NaCl-type InP was studied in PBE+rVV10L, where its unit-cell volume (Z = 4) equals 167.4 Å³.
AsGeRh₂ (space group Pmc2₁, #26) was studied in r²SCAN, where its unit-cell volume (Z = 2) equals 122.6 Å³.
Ba₄BiOP (space group I4mm, #107) was studied in r²SCAN, where its unit-cell volume (Z = 2) equals 492.8 Å³ and its volume per atom equals 35.20 Å³.
Within r²SCAN, Hf₅Rh₄Zr (space group P4/mmm, #123) is found to have a unit-cell volume (10 atoms) of 181.2 Å³ and a volume per atom of 18.12 Å³.
Within PBEsol, Ni2Cu2In3 (space group Fmm2) is found to have a unit-cell volume (Z = 4) of 415.6 Å³.
Ag₂SnTe₄Zn (space group Aem2, #39) was studied in SevenNet-0 (machine-learned potential), where its unit-cell volume equals 1071 Å³ and its number of formula units Z equals 4.
In₃Ir₄Ti (space group I4/mmm, #139) was studied in MACE-MPA-0 (machine-learned potential), where its unit-cell volume (16 atoms) equals 265.2 Å³ and its volume per atom equals 16.57 Å³.
AsSbSi₂Te₅ (space group P3m1, #156) was studied in optB88-vdW, where its unit-cell volume equals 266.4 Å³, its number of atoms in the cell equals 9 and its volume per atom equals 29.60 Å³.
Within r2SCAN+rVV10, ZnC3O3N5H5 (space group Cc) is found to have a unit-cell volume (68 atoms) of 638.5 Å³.
Within PET-OMat-S (machine-learned potential), Ru6Zn5Sn (space group Cmmm) is found to have a unit-cell volume of 345.2 Å³, a number of formula units Z of 2 and a volume per atom of 14.39 Å³.
Within PET-MAD-S 1.6 (machine-learned potential), GeI₆ScTl (space group P312, #149) is found to have a unit-cell volume (Z = 1) of 384.4 Å³.
rutile-type O₂Ru was studied in PBE, where its unit-cell volume equals 63.91 Å³ and its number of formula units Z equals 2.